First-principles data

Calculations on manganese tetraboride (MnB4) [Pnnm, #58] with PBEsol+DMFT yield a Sommerfeld constant of 8.915 mJ/(mol K²).
As measured, CoSi2 (Fm-3m) has a Sommerfeld coefficient of 3.69 mJ/(mol K²) (low-temperature specific heat). With PBEsol+DMFT, we obtain for cobalt disilicide (CoSi2) [P4/mmm, #123] a Sommerfeld constant of 5.520 mJ/(mol K²).